linear response in r2SCAN predicts that Y4RhAl12 (space group Im-3m) has an EPC constant λ of 0.22.
linear response in r2SCAN predicts that ScTc2 (space group I4/mmm) has an EPC constant λ of 0.21.
linear response in r2SCAN predicts that LiSc2O3 (space group Cmmm) has an EPC constant λ of 0.46.
linear response in r2SCAN gives Sc2InS4 (space group Fd-3m) an EPC constant λ of 0.85.
linear response in r2SCAN predicts that ScTi2N3 (space group P-3m1) (spin-orbit: if heavy) has an EPC constant λ of 0.58.
linear response in r2SCAN predicts that YSc2S3 (space group P-3m1) has an EPC constant λ of 0.80.
linear response in r2SCAN predicts that DyPt2Si (space group Pnma) has an EPC constant λ of 0.49.
linear response in PBEsol gives CaIn7 (space group Fm-3m) an EPC constant λ of 0.84.
linear response in r2SCAN gives ScPtIn (space group P-62m) an EPC constant λ of 0.69.
linear response in r2SCAN gives alpha-Zr (space group P63/mmc) an EPC constant λ of 0.54. When it is measured, the electron–phonon coupling constant is 0.41 (hcp).
linear response in r2SCAN gives Sc2RuSi2 (space group C2/m) (spin-orbit: if heavy) an EPC constant λ of 0.42.
linear response in r2SCAN gives ZrZnGa2 (space group P4/mmm) an EPC constant λ of 0.23.
linear response in r2SCAN gives Sr2Pd3As3 (space group Immm) an EPC constant λ of 0.44.